Simulation summary

Compound; Space group; Case; Functional; Remark; Surface ionisation energy [eV]; lab value
tetragonal CuAl₃P₂Se₂(114) slab; P4̄m2, No. 115; terminated by CuAl₃P₂Se₂ over CuAl₃P₂Se₂, from the bulk band edges; HSE06 hybrid DFT; -; 5.69; -
trigonal HgAlSCl(112̄0) slab; P3m1, No. 156; d_slab = 9.1 Å; r²SCAN+D3(BJ)-ATM; -; 5.41; -
ZnP2N4; R-3; (11-20) surface, ending in ZnP2 over 6 N, from the bulk band edges; HSE06 hybrid DFT; -; 7.13; -
monoclinic AlNbO4; C2/m; (001) surface; r2SCAN meta-GGA; -; 7.15; -
Sr2NiUO6; P21/c; (001) surface, ending in Sr2O2 over 2 O, from the bulk band edges; HSE06 hybrid DFT; -; 4.53; -
Cu2Al2Te3Se; C2; (110) surface, ending in Te over Al, from the bulk band edges; r²SCAN+rVV10; -; 5.18; -
K2NiF4-type dibarium stannate(100) slab; -; d_slab = 8.3 Å; r2SCAN meta-GGA; -; 4.18; -
orthorhombic Na₃NiH₅(111) slab; Cmcm, No. 63; terminated by Na over Na and 2 H, from the bulk band edges; r2SCAN meta-GGA; -; 2.52; -
hexagonal Ba₃Nb₆Si₄O₂₆(101̄0) slab; P6̄2m, No. 189; terminated by 2 O over Ba, from the bulk band edges; HSE06 hybrid DFT; -; 8.46; -
orthorhombic As₂Se₃ (arsenic(III) selenide); Pnma, No. 62; (101) facet, terminated by Se over Se, from the bulk band edges; HSE06 hybrid DFT; -; 5.90; -
4H-zinc(II) sulfide(213̄0) slab; -; terminated by a half layer of Zn₂S₂ over ZnS, from the bulk band edges; HSE06 hybrid DFT; -; 6.74; ZnS (phase not stated): surface ionisation energy = 7.5 eV
NaMnF4; P21/c; (010) surface, ending in F over F, from the bulk band edges; r²SCAN+U; -; 7.26; -
La2GaN3; C2/c; (010) surface, ending in half a plane of Ga4N2 over La2N3, from the bulk band edges; r2SCAN meta-GGA; -; 3.97; -
NaBC6H3F5; P21; (10-2) surface, ending in F over H, from the bulk band edges; r²SCAN+rVV10; -; 6.25; -
rhombohedral Rb₃H₆TeO₆Cl₃(022̄1) slab; R3̄c, No. 167; terminated by H over O, H (out of HCl), HO₂ (out of RbHO₂) and Te, from the bulk band edges; r2SCAN meta-GGA; -; 6.85; -
monoclinic La₃CuO₆(110) slab; P2/m, No. 10; d_slab = 9.5 Å; r²SCAN+D3(BJ)-ATM; -; 5.33; -
monoclinic AgAlTeSe(110) slab; Cc, No. 9; terminated by Ag over Te, from the bulk band edges; r²SCAN+rVV10; -; 5.47; -
monoclinic BeP₂ (beryllium diphosphide); C2/c, No. 15; (001) facet, terminated by BeP over 2 P, from the bulk band edges; r2SCAN meta-GGA; -; 4.97; -
triclinic AlPSe₃S(001) slab; P1, No. 1; terminated by a half layer of P over SeS, from the bulk band edges; r²SCAN+rVV10; -; 6.29; -
tetragonal RuIn₃(111) slab; P4₂/mnm, No. 136; terminated by a half layer of In over In, from the bulk band edges; r2SCAN meta-GGA; -; 4.28; -
trigonal Hf₃S₂SeTe₃; P31m, No. 157; atomically thin sheet, layer count 2; sX-LDA; doubtful: this k-mesh is coarse for a metal; 5.12; -
TiMnIrGe; F-43m; (111) surface, ending in Ti over Ir, from the bulk band edges; HSE06 hybrid DFT; -; 3.49; -
triclinic ZnIn₃AsTe₄(21̄0) slab; P1, No. 1; terminated by Te over ZnIn₃AsTe₃, from the bulk band edges; r²SCAN+rVV10; -; 5.48; -
orthorhombic Ga₄As₂O₉(010) slab; Pmc2₁, No. 26; -; r2SCAN meta-GGA; -; 6.65; -